formula; symmetry; case; theory; remark; result; measured
HfZr2NbN4; P-6m2; -; PET-MAD-S 1.6 (machine-learned potential); -; average volume per atom 11.5 Å³ per atom; -
LuBO3; Pnma; -; PBE; -; "calculated density 6.57 g/cc; energy relative to competing phases 20 meV per atom; atomisation energy per atom 6.99 eV/atom"; LuBO3 (phase not stated): density 6.9 g/cm³
LiCr2F6; P1; -; r2SCAN+U fit to orders, Monte Carlo; -; Curie temperature from energy mapping 34 K; -
KTi3TaO9; Pmn2_1; -; r2SCAN; -; average volume per atom 12.9 Å³ per atom; -
Li3As; P63/mmc; -; PBEsol; -; "minimum optical phonon frequency ω_min at the Γ point (imaginary modes negative) 80.77 cm-1; directionally averaged lattice thermal conductivity κ_L at 300 K 3.053 W/m·K; in-plane (⊥ c) lattice thermal conductivity at 300 K 3.095 W/m·K; c-axis lattice thermal conductivity at 300 K 2.970 W/m·K; orientation-averaged phonon thermal conductivity at 300 K for isotopically pure material 3.066 W/m·K"; -
TaMo2B3; Cmcm; -; PBE; -; average volume per atom 10.7 Å³ per atom; -
Mg3TeO6; R-3; -; r2SCAN; -; enthalpy of formation -2.34 eV/atom; -
CoPtO2; R-3m; -; r2SCAN+rVV10; -; "solar absorption efficiency of a flat surface 47 %; −Re(ε)/Im(ε) at a wavelength of 633 nm 0.00; reflectivity at 633 nm 44 %"; -
Cu2ZnI4; I-42m; -; r2SCAN+rVV10; -; magnetic moment 0.00 Bohr magnetons per atom; -
Pr2Pt8B; P-6m2; -; r2SCAN+rVV10; -; average volume per atom 17.3 Å³ per atom; -
Ti2OTe2; I4/mmm; double counting: fixed, kelvin: 600; PBEsol+DMFT at 600 K with a fixed double counting; -; minimum of the magnetic-ion character at the VBM and at the CBM (DMFT, 0 if gapless or if the gap is set by a wide band) 0.0 %; -
RbNa2As; Fm-3m; -; r2SCAN; -; magnetic moment 0.00 Bohr magnetons per atom; -
LaWRu4Ge3; I4mm; -; r2SCAN; -; "calculated density 10.43 g/cc; atomisation energy per atom 5.89 eV/atom; DOS at the Fermi level 0.309 per eV per atom"; -
CaPd2In; Fm-3m; -; r2SCAN, for the best-conducting or the mean polarisation; -; lowest plasmon energy ħω_p (highest-conductivity or averaged polarization) 11.69 eV; -
GeOsS; Pmn2_1; -; the learned potential PET-MAD, at its own relaxed structure and not DFT's; -; "volume from machine-learning force field relaxation without DFT refinement 16.09 Å³ per atom; formation energy after relaxation with a machine-learned potential only -0.319 eV/atom; energy above hull (E_hull) from relaxation with only a machine learning interatomic potential -48 meV per atom"; -
Y2ScAlN4; R-3m; +1.5% biaxial strain in the (10-10) plane, other dimensions held; LDA; -; "strain energy per atom 7.733 meV per atom; avg. in-plane stress (+ = tension) 6.815 GPa"; -
D022 TiAl3; -; -; PBE; -; average volume per atom 15.9 Å³ per atom; -
Cs3LaI4Br2; P4_2/m; -; r2SCAN+rVV10; without LO-TO splitting; ω_max(Γ) 159 cm-1; -
NbBS; P-3m1; -; r2SCAN+rVV10, harmonic; -; "min. optical phonon freq. at Γ (DFT-r2SCAN, neg. if imag.) 136 cm-1; highest optical phonon frequency at the Gamma point calculated with r2SCAN without LO/TO splitting 699 cm-1; r2SCAN minimum phonon frequency ω_min over cell-doubling modes (< 0 if imaginary) 20 cm-1; most negative vibrational frequency with the r2SCAN meta-GGA (0 if all frequencies are real) 0 cm-1; highest frequency in the r²SCAN phonon dispersion 714 cm-1; centre of gravity of the r²SCAN vibrational density of states 375 cm-1"; -
Si; -; under 4 GPa pressure; PBE; doubtful; mean linear thermal expansivity at 300 K 1.659 ppm/K; Si (Fd-3m) at ambient pressure: linear thermal expansion coefficient 2.6 10⁻⁶/K (substrate)
MgNi2As2; P-3m1; -; the learned potential PET-OMATPES, at its own relaxed structure and not DFT's; -; "volume from machine-learning force field relaxation without DFT refinement 16.34 Å³ per atom; formation energy after relaxation with a machine-learned potential only -0.352 eV/atom; energy above hull (E_hull) from relaxation with only a machine learning interatomic potential 87 meV per atom"; -
K3SbTe3; P2_13; -; HSEsol; -; theoretical energy gap 2.43 eV; -
Li4MgGa; P6/mmm; -; r2SCAN; -; "photon-energy span of the optically clear window above the lowest-lying plasmon mode 0.00 eV; spectral width of the hyperbolic region 0.00 eV; CIE 1976 a,b chroma 11; color coordinate L* 85; a* (+ red, − green) 0.00; CIE b* 11"; -
CaBrCl; P2/m; -; PBE; -; magnetic moment 0.00 Bohr magnetons per atom; -